DFT results

crystal & symmetry & functional & remark & total magnetic moment [μB per formula unit] \\
\hline
CuCd4O5 & C2/m & r2SCAN+U & the magnetic order is undecided & 1.0 \\
Mg3Zn12SnSe16 & I-43m & r2SCANh & - & 0.00 \\
YB3C3 & Pmma & GGA-PBE & - & 0.00 \\
MnNi15Ge4 & P4/mmm & r²SCAN & - & 7.32 \\